Computed values

1. Au2SiTe3 [P1], no spin: r2SCAN+rVV10 formation energy per atom 0.00 eV per atom
2. Zr$_{5}$Zn$_{4}$In [P4/mmm]: DFT-r2SCAN formation energy per atom -0.32 eV per atom